Simulation summary

monoclinic La4ScSbSe2 (space group P2/m), on the lattice of La4BiSbSe2 by AM05 → density of states within about 0.2 eV of the Fermi level 1.331 states/eV per atom
tetragonal Zr2CuAu3 (space group P4mm) by HSE06 hybrid DFT → density of states within about 0.2 eV of the Fermi level 0.301 states/eV per atom